Computed values

PET-OMat-S (machine-learned potential) gives Ni7In3 (C2/m) (remark: without LO-TO splitting) a maximum zone-center phonon frequency (no LO-TO splitting) of 248 cm⁻¹.

MACE-MPA-0 (machine-learned potential) gives Sc4SnC2Se (P-6m2) (remark: without LO-TO splitting) a maximum zone-center phonon frequency (no LO-TO splitting) of 471 cm⁻¹.

PET-OMat-S (machine-learned potential) predicts that AuSn2Bi (R-3m) (remark: without LO-TO splitting) has a maximum zone-center phonon frequency (no LO-TO splitting) of 112 cm⁻¹.

DFT-r2SCAN predicts that Na2BeB2O5 (C2/c) (remark: without LO-TO splitting) has a maximum zone-center phonon frequency (no LO-TO splitting) of 1383 cm⁻¹.

SevenNet-l3i5 (machine-learned potential) predicts that CoPd2PtNi4 (P4/mmm) (remark: without LO-TO splitting) has a maximum zone-center phonon frequency (no LO-TO splitting) of 230 cm⁻¹.

DFT-PBEsol gives ordered Cd0.8Hg0.2Te (I-4) (remark: without LO-TO splitting) a maximum zone-center phonon frequency (no LO-TO splitting) of 153 cm⁻¹.

PET-MAD-S 1.6 (machine-learned potential) predicts that FrYSe2 (R-3m) (-0.8% uniaxial strain along [11-20]) (remark: without LO-TO splitting) has a maximum zone-center phonon frequency (no LO-TO splitting) of 190 cm⁻¹.

PET-OMAD-S (machine-learned potential) predicts that Cu2HgSiSe4 (I-42m) (-4.5% biaxial strain in the (001) plane) (remark: without LO-TO splitting) has a maximum zone-center phonon frequency (no LO-TO splitting) of 422 cm⁻¹.

DFT-r2SCAN gives ZnRhF6 (R-3) (remark: without LO-TO splitting) a maximum zone-center phonon frequency (no LO-TO splitting) of 612 cm⁻¹.

DFT-r2SCAN gives V5Al (Cmmm) (at 15 GPa) (remark: without LO-TO splitting) a maximum zone-center phonon frequency (no LO-TO splitting) of 437 cm⁻¹.

DFT-PBEsol gives ordered ScP0.25Sb0.75 (Cmmm) (remark: without LO-TO splitting) a maximum zone-center phonon frequency (no LO-TO splitting) of 271 cm⁻¹.

DFT-r2SCAN predicts that Sr3Al2As4 (C2/c) (at 0.5 GPa) (remark: without LO-TO splitting) has a maximum zone-center phonon frequency (no LO-TO splitting) of 350 cm⁻¹.